| Compound | Symmetry | Functional | Remark | Result |
|---|---|---|---|---|
| CaPtSiGe2 | I4mm | r2SCAN | - | electronic density of states near the Fermi level (within about 0.2 eV) 0.310 states/eV per atom |
| Pr₂BiO₂ | No. 139 | r2SCAN | doubtful: it includes the strain energy of another functional's geometry | enthalpy of formation -2.96 eV/atom |
| K₄P₂S₆·4H₂O | No. 14 | r2SCAN | - | band-gap shift per unit pressure 20.5 meV/GPa; calculated ∂Eg/∂(ln V) -0.42 eV; calculated aV (lowest direct gap) -0.57 eV; bulk modulus under hydrostatic loading 20.6 GPa |
| PbGa₂ | No. 139 | r2SCAN+SOC | doubtful: it relaxed to a cell whose proportions differ from the given one's by over 8% | enthalpy of formation 0.17 eV/atom |